DFT-r2SCAN gives solid Au9In4 a volume change on forming from the elements of -6.54 %, a heat of formation of -188.4 kJ/mol, an energy above competing phases of 29.0 kJ/mol, a Young's modulus of 58.100 GPa, a bulk modulus of 112.6 GPa and a shear modulus of 20.6 GPa.
PET-OMAD-S (machine-learned potential) predicts that HfSnO4 (Pmn21) has a lowest optical phonon at the zone centre (negative if imaginary) of 82.40 cm⁻¹, a mean linear thermal expansion coefficient at 300 K of 10.09 10⁻⁶/K, a mean Grüneisen parameter at 300 K of 1.862, a heat capacity at constant pressure at 300 K of 115.98 J/(mol K) and an entropy at 298.15 K of 114.42 J/(mol K).